Calculated properties

According to DFT-r2SCAN, Ca2MgAu2 (C2/m) has an unscreened free-electron (Drude) plasma energy of 4.18 eV, a minimum unscreened plasma energy over polarizations of 3.97 eV, an energy of the lowest plasmon mode of 8.93 eV, a plasmonic quality factor −ε_1/ε_2 at 633 nm of 1.4, an opaque-surface solar absorptance α_sol of 26 % and a luminous transmittance T_lum for a 10 nm thin film of 43 %.

At the DFT-r2SCAN level, tetragonal VCr3Al2 (#99) shows an unscreened free-electron (Drude) plasma energy of 3.08 eV, a minimum unscreened plasma energy over polarizations of 1.42 eV, an energy of the lowest plasmon mode of 17.89 eV, an opaque-surface solar absorptance α_sol of 49 %, a luminous transmittance T_lum for a 10 nm thin film of 19 % and a hyperbolic bandwidth of 0.16 eV.

According to DFT-r2SCAN, rhombohedral IrPt3Sb8 (#148) has an unscreened free-electron (Drude) plasma energy of 3.13 eV, an energy of the lowest plasmon mode of 17.58 eV, an opaque-surface solar absorptance α_sol of 49 %, a luminous transmittance T_lum for a 10 nm thin film of 14 %, a hyperbolic bandwidth of 0.00 eV and an absorptive part ε_2 of the interband dielectric function averaged from 800 to 2500 nm of 12.

According to DFT-r2SCAN, tetragonal YAsSe (#139) has an unscreened free-electron (Drude) plasma energy of 5.24 eV, a minimum unscreened plasma energy over polarizations of 0.54 eV, an energy of the lowest plasmon mode of 17.73 eV, a plasmonic quality factor −ε_1/ε_2 at 633 nm of 0.10 and an opaque-surface solar absorptance α_sol of 47 %.

At the DFT-r2SCAN level, hexagonal Zr10Si3Sb3 (#189) shows an unscreened free-electron (Drude) plasma energy of 2.61 eV, a minimum unscreened plasma energy over polarizations of 1.66 eV, an energy of the lowest plasmon mode of 17.37 eV, an opaque-surface solar absorptance α_sol of 46 %, a luminous transmittance T_lum for a 10 nm thin film of 26 % and a hyperbolic bandwidth of 0.00 eV.

According to DFT-r2SCAN, NbV8Mo3 (P3m1) has an unscreened free-electron (Drude) plasma energy of 3.21 eV, a minimum unscreened plasma energy over polarizations of 2.58 eV, an energy of the lowest plasmon mode of 10.26 eV, an opaque-surface solar absorptance α_sol of 38 %, a luminous transmittance T_lum for a 10 nm thin film of 11 % and a hyperbolic bandwidth of 0.00 eV.

At the r2SCAN+rVV10 level, La2AsTe (P4/mmm) shows an unscreened free-electron (Drude) plasma energy of 4.03 eV, a minimum unscreened plasma energy over polarizations of 3.98 eV, an energy of the lowest plasmon mode of 1.28 eV, a width of the transparent region above the plasmon frequency of 0.14 eV, an opaque-surface solar absorptance α_sol of 62 % and a luminous transmittance T_lum for a 10 nm thin film of 54 %.

At the DFT-r2SCAN level, orthorhombic Ir3Zn (#44) shows an unscreened free-electron (Drude) plasma energy of 5.66 eV, a minimum unscreened plasma energy over polarizations of 3.67 eV, a plasmonic quality factor −ε_1/ε_2 at 633 nm of 0.21, an opaque-surface solar absorptance α_sol of 33 %, a luminous transmittance T_lum for a 10 nm thin film of 14 % and an absorptive part ε_2 of the interband dielectric function averaged from 800 to 2500 nm of 54.